First-principles data

According to PET-MAD-S 1.6 (machine-learned potential), indium monotelluride-II has a unit cell volume of 242.5 Å³, a number of atoms in the cell of 8 and a volume per atom of 30.31 Å³.